According to r2SCAN+rVV10 with HSE06 band edges, the point defect V$_\text{Cu}$ in ordered CuAlTe$_{1.5}$Se$_{0.5}$ [C2] (optimal growth conditions for forming the defect) has a defect formation energy at mid-gap of -0.27 eV. According to r2SCAN+rVV10, Cs$_2$Rb$_3$TlBr$_6$ [C2/m] has a b-axis hole mass m$_h$,b of 5.3 m₀, a m$_h$* at 22° from [10$\bar{1}$] of 5.9 m₀ and a m$_h$* at 19° from [101] of 10 m₀.